Computed values

- Tl$_2$TiF$_6$ (0001) surface (space group #164), Tl termination above 3 F: r²SCAN surface energy γ 0.15 J m-2
- CuIn$_2$AsSe$_2$ (0 0 1) surface (space group #119), half a layer of Cu termination above Se: r2SCAN+rVV10 surface energy γ 0.37 J m-2
- Nb$_5$InC$_2$ (0 1 3) surface (space group #71): r²SCAN surface energy γ 2.14 J m-2
- Er5As4Se (space group Immm), (010) surface: r2SCAN+rVV10 surface energy γ 0.92 J m-2
- In4SbS8 (space group Cm), (001) surface: PBEsol surface energy γ 0.10 J m-2
- Bi$_8$Zr$_3$Ti$_5$O$_{28}$ (1 0 0) surface (space group #1): r²SCAN surface energy γ 0.77 J m-2
- Fe$_2$CoCu (1 1 1) surface (space group #139): r²SCAN surface energy γ 2.47 J m-2
- Nd$_3$MgAlS$_7$ (12-30) surface (space group #173): r²SCAN surface energy γ 0.81 J m-2